First-principles data

## orthorhombic ordered CdSe0.25Te0.75 (Amm2)
HSE06 results
unit cell volume: 538.9 Å³
number of atoms in the cell: 16
volume per atom: 33.68 Å³

## tetragonal Mo3Ta4W2 (I4/mmm)
r²SCAN results
unit cell volume (18 atoms): 298.4 Å³
volume per atom: 16.58 Å³

## monoclinic Ca2F8Ge (C2/m)
PET-MAD-S 1.6 (machine-learned potential) results
unit cell volume (Z = 2): 282.9 Å³

## tetragonal Co2Fe5Rh (I4/mmm)
GGA-PBEsol results
unit cell volume: 185.5 Å³
number of formula units Z: 2

## orthorhombic F6KMoZn (Pmma)
r²SCAN results
unit cell volume (Z = 2): 270.2 Å³

## cubic Mo3Rh (Fm-3m)
r²SCAN results
unit cell volume (Z = 4): 244.3 Å³
volume per atom: 15.27 Å³

## trigonal Al6As3In2Sb5 (P3m1)
GGA-PBEsol results
unit cell volume: 450.3 Å³
number of formula units Z: 1

## monoclinic tungsten dioxide
r²SCAN+U results
unit cell volume: 137.0 Å³
number of formula units Z: 4
volume per atom: 11.42 Å³

## monoclinic ordered Cd0.25Zn0.75Se0.125S0.125Te0.75 (Cm)
r²SCAN results
unit cell volume: 901.5 Å³
number of atoms in the cell: 32

## tetragonal ordered W0.75Mo0.25 (P4/mmm)
AM05 results
unit cell volume: 62.60 Å³
number of atoms in the cell: 4
volume per atom: 15.65 Å³

## tetragonal lithium superoxide (P42/mnm)
MACE-MPA-0 (machine-learned potential) results
remark: doubtful: it relaxed to a cell whose proportions differ from the given one's by over 8%
unit cell volume: 60.45 Å³
number of atoms in the cell: 6

## orthorhombic As5AuIn4 (Imm2)
r²SCAN results
unit cell volume: 552.8 Å³
number of formula units Z: 2

## SrPb2SnTe3S (Pm)
r²SCAN results
unit cell volume (Z = 1): 269.9 Å³
volume per atom: 33.73 Å³

## triclinic As2Bi3O10 (P-1)
r²SCAN results
unit cell volume (30 atoms): 428.4 Å³
volume per atom: 14.28 Å³

## tetragonal Co3Ir2 (I4/mmm)
GGA-PBEsol results
unit cell volume (Z = 2): 119.8 Å³
volume per atom: 11.98 Å³

## orthorhombic Ge6Ta2Ti (C222)
r²SCAN results
unit cell volume (18 atoms): 286.2 Å³

## cubic GaPd3 (Pm-3m)
r²SCAN results
unit cell volume: 58.84 Å³
number of atoms in the cell: 4
volume per atom: 14.71 Å³

## monoclinic Pt2S10Sn3 (C2/m)
r²SCAN+rVV10 results
unit cell volume: 657.2 Å³
number of formula units Z: 2

## rhombohedral AlAs4In6Sb3 (R3m)
SCAN results
unit cell volume (hexagonal axes, 42 atoms): 1269 Å³

## cubic lutetium polonide (Fm-3m)
r²SCAN results
unit cell volume: 239.3 Å³
number of formula units Z: 4

## monoclinic S2Sb2Se (P21)
r²SCAN+rVV10 results
unit cell volume (Z = 2): 281.9 Å³

## CaZr2Pt3 (P4/mmm)
AM05 results
unit cell volume (6 atoms): 117.5 Å³

## tetragonal FeIr4V5 (P4/mmm)
r²SCAN results
unit cell volume (Z = 1): 133.8 Å³
volume per atom: 13.38 Å³

## trigonal ordered Cd0.4Zn0.6 (P-3m1)
SOGGA results
unit cell volume (5 atoms): 92.65 Å³
volume per atom: 18.53 Å³